DFT results

Within DFT-r2SCAN, Y5MgZn4 [P4/mmm] is found to have a cell volume (10 atoms) of 236.6 Å³.

Within DFT-PBEsol, VPt3 [Pm-3m] is found to have a unit cell volume of 57.94 Å³, a number of formula units Z of 1 and a volume per atom of 14.48 Å³.

Ta5Ru6Al [Immm] was studied in DFT-r2SCAN, where its unit cell volume (24 atoms) equals 367.2 Å³ and its volume per atom equals 15.30 Å³.

BiGeSe4 [P21/c] was studied in r²SCAN+rVV10, where its conventional cell volume equals 701.8 Å³ and its number of formula units Z equals 4.

Cd3HgTe4 [P-43m] was studied in DFT-PBE, where its unit cell volume equals 291.2 Å³, its number of atoms in the cell equals 8 and its volume per atom equals 36.40 Å³.

L21 MnCu2Al was studied in vdW-DF-C09, where its cell volume equals 199.1 Å³, its number of formula units Z equals 4 and its volume per atom equals 12.44 Å³.

Cd3SbAs [Cmme] was studied in PET-MAD-S 1.6 (machine-learned potential), where its cell volume equals 558.6 Å³, its number of formula units Z equals 4 and its volume per atom equals 27.93 Å³.

Within DFT-r2SCAN, CsRb3 [P63/mmc] is found to have a volume of the unit cell of 819.0 Å³ and a number of atoms in the cell of 8.